Computed values

When Ca3NiCu2Al6 [R-3m] is calculated with DFT-r2SCAN, the energy above hull is 46 meV/atom, the cohesive energy is 3.72 eV/atom, the states at Fermi level is 0.33 per eV per atom, the unenhanced Sommerfeld coefficient is 9.4 mJ/(mol K²) and the density is 3.57 g/cm³.